## β-Ni(OH)₂
HSE results
magnetic moment: 0.00 μB/formula unit

## Cs₂UCl₆ (P3̄m1, trigonal)
r2SCAN+rVV10 results
remark: the magnetic order is undecided
magnetic moment: 2.00 μB/formula unit

## η-TiNi3 (P63/mmc)
r²SCAN results
magnetic moment: 0.00 μB/formula unit

## MnFe₄Co₅ (P2/m, monoclinic)
r2SCAN+rVV10 results
remark: another spin order may be lower
magnetic moment: 21.97 μB/formula unit

## SnGeS₂ (Pmc2₁, orthorhombic)
r2SCAN+rVV10 results
magnetic moment: 0.00 μB/formula unit

## NbW₃TiC₅ (P3m1, trigonal)
WC results
magnetic moment: 0.00 μB/formula unit

## Pd₇Ga₂ (C2/m, monoclinic)
GGA-PBE results
magnetic moment: 0.00 μB/formula unit

## TlBaMg3V3O12 (Imma)
r²SCAN results
magnetic moment: 0.00 μB/formula unit

## 3C-SiC
HSE results
magnetic moment: 0.00 μB/formula unit

## Mg3Zn11O14 (Cm)
r2SCAN+rVV10 results
magnetic moment: 0.00 μB/formula unit

## ZnB2Se4 (I-4)
r²SCAN results
magnetic moment: 0.00 μB/formula unit

## Cu₂Ga₂O₅ (R3m, rhombohedral)
PBEsol+SOC results
remark: another spin order may be lower
magnetic moment: 1.90 μB/formula unit

## Rb₂PbU₃S₈ (R3m, rhombohedral)
r2SCAN+rVV10 results
magnetic moment: 6.00 μB/formula unit

## Cs₂AgVCl₆ (C2/m, monoclinic)
r2SCAN+U+rVV10 results
magnetic moment: 0.00 μB/formula unit

## CuSc₂O₃(TeO₃) (P2₁/c, monoclinic)
r2SCAN+rVV10 results
magnetic moment: 0.00 μB/formula unit

## Li₃Y₂NpSe₆ (C2/m, monoclinic)
r²SCAN results
magnetic moment: 4.00 μB/formula unit

## UB₄ (P4/mbm, tetragonal)
HSEsol results
magnetic moment: 0.1 μB/formula unit

## K2Ca4AuSnSb2 (I4/mmm)
r2SCAN+rVV10 results
magnetic moment: 0.00 μB/formula unit

## BeMn₃O₄ (P4̄3m, cubic)
r2SCAN+U results
magnetic moment: 0.00 μB/formula unit

## CrN (I4/mmm)
SCAN results
magnetic moment: 0.00 μB/formula unit

## Nb₃B₄ (Immm, orthorhombic)
r2SCAN+rVV10 results
magnetic moment: 0.00 μB/formula unit

## SrY2O4 (Pnma)
r2SCAN+rVV10 results
magnetic moment: 0.00 μB/formula unit

## YAgW₂O₈ (C2/m, monoclinic)
r²SCAN results
magnetic moment: 0.00 μB/formula unit

## Pd2BiSe (P-6m2)
r2SCAN+rVV10 results
magnetic moment: 0.00 μB/formula unit